First-principles data

[MACE-MPA-0 (machine-learned potential)] trigonal Cu2Mg2Ba3P4 in P-3m1: unit cell volume = 266.4 Å³, number of formula units Z = 1, volume per atom = 24.22 Å³
[PBEsol] tetragonal HgNi6Mn in P4/mmm: unit cell volume = 93.83 Å³, number of formula units Z = 1, volume per atom = 11.73 Å³